{"compound": "K3NaFeCl6", "space_group": "C2/c", "method": "r²SCAN+U+rVV10", "max. atomic-sphere spin moment m_s [μB]": 3.62, "mean spin splitting ⟨ΔE_s⟩ of the filled bands (topmost 1 eV) [eV]": 0.016, "mean spin splitting ⟨ΔE_s⟩ of the empty bands (lowest 1 eV) [eV]": 0.003, "ΔE (lowest non-altermagnetic order minus lowest altermagnetic order) [meV per magnetic atom]": -0.2}
{"compound": "ordered AgGaS₁.₅Te₀.₅", "space_group": "C2", "system": "germanium incorporated on the gallium sublattice, 1 out of 8", "method": "DFT (r2SCAN)", "substitution energy [eV]": 2.0}
{"compound": "low quartz (silica)", "system": "lithium-carbon pair (Liᵢ–C_O)", "method": "DFT (r2SCAN)", "remark": "C_O–Li_i(+1) is lower with its parts further apart", "metastable charge-state transition level (+2/+1) referenced to the VBM [eV]": -0.10}
{"compound": "C₇H₄OBr₂", "space_group": "P2₁/m", "method": "r²SCAN+rVV10", "average C Bader charge [e]": 0.13, "average H Bader charge [e]": 0.10, "average O Bader charge [e]": -1.19, "average Br Bader charge [e]": -0.06}
{"compound": "ordered Mg₀.₂₅Zn₀.₇₅Se", "space_group": "P-43m", "system": "zinc monovacancy", "method": "r²SCAN with HSE06 band edges", "no. of unpaired e⁻ (charge -1)": 1, "no. of unpaired e⁻ (charge -2)": 0.00}
{"compound": "PbGa2Br4", "space_group": "Cmmm", "method": "r²SCAN+rVV10", "conduction-band density-of-states effective mass [m0]": 0.41, "effective conduction band density of states (300 K) [cm^-3]": 6.5e+18, "splitting between the lowest and second-lowest conduction bands [eV]": 0.00, "hole effective mass m_p* [m0]": 0.29, "hole DOS effective mass [m0]": 0.29, "valence band effective density of states N_v at 300 K [cm^-3]": 3.9e+18}
{"compound": "Fe2P-type Pd₂Ge", "system": "biaxially strained by +2% in the (0001) plane", "method": "SOGGA11", "DOS within ~0.2 eV of E_F [states/eV per atom]": 0.258, "E_strained − E_unstrained [meV per atom]": 4.464, "average of the two in-plane principal stresses (tension taken as positive) [GPa]": 2.284}
{"compound": "Ra₂Cu₂US₅", "space_group": "C2/m", "method": "r²SCAN shifted to the HSE06 gap", "calculated offset of the absorption onset above the band gap [eV]": 0.19, "optical absorption edge at 10 μm⁻¹ (direct transitions only) [eV]": 2.52, "589 nm absorption coefficient due to k-conserving transitions [per μm]": 3.5, "theoretical maximum power conversion efficiency of a 0.5 μm thick solar cell from direct absorption [%]": 19.9}
{"compound": "Y₆AlSi₂", "space_group": "Immm", "method": "DFT (r2SCAN)", "width of the spectral range with hyperbolic behavior [eV]": 0.00, "C* (CIE L*C*h)": 1, "perceptual lightness L*": 76, "CIELAB red–green component": 1, "b*": 1, "lowest of the three principal plasma energies [eV]": 1.23}
{"compound": "Ta7Ir", "space_group": "Pm-3", "method": "DFT (r2SCAN)", "d_NN(Ta–Ta) [Å]": 2.58, "minimum tantalum–iridium bond distance d_min [Å]": 2.90}
{"compound": "Cs₃BiSe₃", "space_group": "P2₁3", "method": "r²SCAN+rVV10 shifted to the HSE06 gap", "optical absorption edge at 10 μm⁻¹ (direct transitions only) [eV]": 2.96, "589 nm absorption coefficient due to k-conserving transitions [per μm]": 0.00, "theoretical maximum power conversion efficiency of a 0.5 μm thick solar cell from direct absorption [%]": 6.6}
{"compound": "C₁₂H₁₆F₄O₄", "space_group": "P-1", "method": "r²SCAN+rVV10", "C 2p electron count per atom (filled states)": 2.6, "occupied C 2p band center relative to the valence band maximum [eV]": -4.42, "H 1s electron count per atom (filled states)": 0.7, "occupied H 1s band center relative to the valence band maximum [eV]": -4.33, "O 2p electron count per atom (filled states)": 4.4, "occupied O 2p band center relative to the valence band maximum [eV]": -3.11}
{"compound": "KGaSb4", "space_group": "Pnma", "system": "temperature: 600, bands: hse06, carriers: electrons, doping: 19", "method": "phonons at Γ and the response to a field (r²SCAN+rVV10)", "AMSET input static dielectric constant ε_0": 13.7, "effective polar optical phonon energy [meV]": 16}
{"compound": "BiAsTeSe₂", "space_group": "R3m", "method": "hybrid DFT (HSE06)", "energy above the lowest-energy combination of other phases [meV per atom]": 43}
{"compound": "Ba₃Ga₂N₄", "space_group": "Pnna", "method": "DFT (r2SCAN)", "K/G": 2.51, "longitudinal sound velocity [km/s]": 4.45, "v_t [km/s]": 2.27, "average acoustic velocity [km/s]": 2.55, "Θ_D [K]": 288, "minimal lattice thermal conductivity (k_min) [W/mK]": 0.72}
{"compound": "FeRuAl₂", "space_group": "P4/mmm", "system": "99Ru Mössbauer spectrum", "method": "DFT (r2SCAN)", "δ_IS (Ru, rel. to Ru metal) [mm/s]": -0.39, "nuclear quadrupole coupling constant of ruthenium [mm/s]": -0.30, "electric field gradient V_zz at Ru [×10²¹ V/m²]": -3.84, "electric field gradient asymmetry η at the ruthenium nucleus": 0.04}
{"compound": "La₂NiAl₇", "space_group": "I4₁md", "method": "DFT (r2SCAN)", "Al 3p electron count per atom (filled states)": 2.1, "centroid of the occupied Al 3p PDOS (E_F = 0) [eV]": -3.14}
{"compound": "CaNbO3", "space_group": "Pnma", "method": "DFT (r2SCAN)", "stiffness coefficient c44 [GPa]": 64.5, "stiffness coefficient c55 [GPa]": 111, "stiffness coefficient c66 [GPa]": 76.1}
{"compound": "SiC(100) [F-43m] on a SrMg₂As₂(10-11) [P-3m1] substrate, lattice match 2", "method": "r²SCAN+rVV10", "shortest distance across the interface [Å]": 2.01}
{"compound": "TiSOCl₆", "space_group": "P-1", "system": "at a pressure of 3 GPa", "method": "HSE06+D3(BJ)", "calculated VBM–CBM gap [eV]": 3.4}
{"compound": "BaHfN₂(001) [P4/nmm]/SrCN₂(01-12) [R-3m] stack", "method": "r²SCAN+rVV10 with HSE06 band edges", "valence band lineup (film measured from the substrate) [eV]": 1.85, "conduction band lineup (film measured from the substrate) [eV]": -0.41}
{"compound": "Na₃IrO₄", "space_group": "Cmmm", "method": "DFT (r2SCAN)", "m_h* along b [m0]": 2.3, "hole effective mass along c [m0]": 2.9, "effective mass of holes in the a direction [m0]": 3.9}
{"compound": "CrF₂ (chromium(II) fluoride)", "space_group": "P2₁/c", "expt.": "formation enthalpy = -775.3 kJ/mol (monoclinic, 298 K)", "method": "PBE+D3", "remark": "D3 may have made this false", "ΔE_f [eV/atom]": -2.2}
{"compound": "Zr₃GeN₂", "space_group": "P6₃/mmc", "method": "DFT (r2SCAN)", "r2SCAN resistivity of a square wire of width 8 nm at 300 K, including any spin-orbit correction [micro-ohm cm]": 52.2, "Drude relaxation time at 300 K (r2SCAN, with any spin-orbit correction) [fs]": 7.6, "electrical resistivity due to phonon scattering at 77 K in the Ziman approximation, using r2SCAN with any correction for spin-orbit interaction [micro-ohm cm]": 4.82, "ħω_p (r²SCAN) [eV]": 4.16, "phonon-limited TCR at 300 K (r2SCAN, including any SOC correction) [% per K]": 0.399, "maximum-to-minimum directional resistivity ratio from r2SCAN with any spin-orbit coupling correction": 1.07}
{"compound": "K₂LaP₂S₇", "space_group": "P2₁/c", "method": "r²SCAN+rVV10", "K 3p electron count per atom (filled states)": 6.0, "occupied K 3p band center relative to the valence band maximum [eV]": -12.87, "La 5d electron count per atom (filled states)": 1.7, "La 4f electron count per atom (filled states)": 0.2, "occupied La 4f band center relative to the valence band maximum [eV]": -1.21, "P 3p electron count per atom (filled states)": 2.9}
{"compound": "VCu₂Zn", "space_group": "Pmma", "method": "DFT (r2SCAN)", "mass density [g/cm3]": 8.13, "energy above the lowest-energy combination of other phases [meV per atom]": 13, "cohesive energy of the solid [eV/atom]": 3.54, "N(E_F) [per eV per atom]": 0.40}
{"compound": "Bi4Se4I3Br", "space_group": "Cm", "method": "rVV10", "ΔE_f [eV/atom]": -0.6}
{"compound": "C₃₄H₃₀N₄O₁₂", "space_group": "P-1", "method": "r²SCAN+rVV10", "conduction-band density-of-states effective mass [m0]": 7.7, "effective conduction band density of states (300 K) [cm^-3]": 5.3e+20, "splitting between the lowest and second-lowest conduction bands [eV]": 0.38, "hole effective mass m_p* [m0]": 10, "hole DOS effective mass [m0]": 8.4, "valence band effective density of states N_v at 300 K [cm^-3]": 6.1e+20}
{"compound": "Rh₂PtZn₄", "space_group": "I4/mmm", "method": "DFT (r2SCAN)", "average Rh Bader charge [e]": -0.55, "average Pt Bader charge [e]": -0.86, "average Zn Bader charge [e]": 0.49}
{"compound": "Cs₃KRb₂Au₃Br₃", "space_group": "Cm", "system": "same cell size and shape as Cs₃KRb₂Au₃Cl₃", "method": "CAM-B3LYP", "calculated VBM–CBM gap [eV]": 5.9}
{"compound": "As2Se3", "space_group": "P-1", "system": "As vacancy, site 2i at 0.06 0.13 0.16, in the growth that favours it most", "method": "r²SCAN+rVV10 with HSE06 band edges", "remark": "further charges may be stable; From another starting structure this defect rearranged the whole cell, so a lower form exists, its energies are upper limits, and its levels may be wrong", "formation energy E_f of the defect with charge +1 for a Fermi level at the top of the valence band [eV]": 0.66, "formation energy E_f of the defect with charge 0 for a Fermi level at the top of the valence band [eV]": 1.16, "formation energy E_f of the defect with charge -1 for a Fermi level at the top of the valence band [eV]": 1.75, "formation energy E_f of the defect with charge -2 for a Fermi level at the top of the valence band [eV]": 3.63, "formation energy E_f of the defect with charge -3 for a Fermi level at the top of the valence band [eV]": 5.13}
{"compound": "HfAgAuIn", "space_group": "F-43m", "method": "DFT (r2SCAN)", "DOS at E_F with SOC [per eV per atom]": 0.32}